Formula, Symmetry, Functional, Closest approach in energy of the next band to the lowest conduction band in the vicinity of the CBM [eV], Effective electron mass mn* in the direction of lowest mass [m_e], Electron effective mass in the heaviest direction [m_e], abs(Ec↑ − Ec↓) [eV], Energy separation to the next conduction band at the CBM [eV], Smallest separation ΔE_min to the next band for near-edge hole states [eV]
orthorhombic Ag1 K1 Nd2 S4, Cmcm, r2SCAN+rVV10, 0.00, 0.35, 7.22, 0.00, 0.07, 0.08